Simulation summary

compound & symmetry & theory & result \\
\hline
Sn2PoSe6 & C2/m & r2SCAN+rVV10 & shortest Sn–Se bond length 2.71 Å; shortest Po–Se bond length 2.86 Å \\
CsMg4Sb3 & P4/mmm & r2SCAN+rVV10 & conduction-band effective mass 0.37 mₑ \\
NaGeVSe$_3$ & P2$_1$/m, no. 11 & r2SCAN+rVV10 & electron effective mass parallel to the layers 5.6 mₑ; electron density-of-states effective mass 5.2 mₑ; 300 K effective density of conduction-band states N$_C$ 3e+20 cm⁻³; energy separation to the next conduction band of the same spin 0.00 eV; energy offset to the CBM of the other spin channel 0.76 eV; effective mass of holes 0.67 mₑ \\
RbEu(SO$_4$)$_2$ & C2/c, no. 15 & DFT-r2SCAN & mean vibrational wavenumber of the Rb sublattice 72 1/cm; mean vibrational wavenumber of the Eu sublattice 120 1/cm; mean vibrational wavenumber of the S sublattice 672 1/cm; mean vibrational wavenumber of the O sublattice 503 1/cm \\
Cs2ThI8 & C2/m & r2SCAN+rVV10 & energy above the convex hull 67 meV/atom; cohesive energy 3.05 eV per atom; ρ 4.54 g/cm^3; heat of formation with spin-orbit effects included -1.263 eV per atom \\
NbPd$_2$Zn & P4/mmm, no. 123 & DFT-r2SCAN & abs(C$_Q$) for Pd 8.78 MHz; highest-frequency Pd NQR line 2.63 MHz; Zn-site V$_{zz}$ -0.40 ×10²¹ V/m²; zinc electric field gradient (EFG) asymmetry parameter 0.00; abs(C$_Q$) for Zn 1.19 MHz; highest-frequency Zn NQR line 0.356 MHz \\
antiperovskite Lu$_3$AlC & - & PBEsol+SOC & computed band-gap energy 0.0 eV \\
C$_{13}$H$_{11}$Br$_2$NO$_3$S$_2$ & P-1, no. 2 & DFT-HSE06 & computed band-gap energy 2.5 eV \\
KCmMo$_2$O$_8$ & I-4, no. 82 & DFT-r2SCAN & conduction-band effective mass 2.00 mₑ \\
Li$_8$Mn$_2$Pa$_2$O$_{11}$ & P1, no. 1 & r2SCAN+U & Bader partial charge averaged over Li sites 0.89 e; Bader partial charge averaged over Mn sites 1.49 e; Bader partial charge averaged over Pa sites 2.85 e; Bader partial charge averaged over O sites -1.44 e \\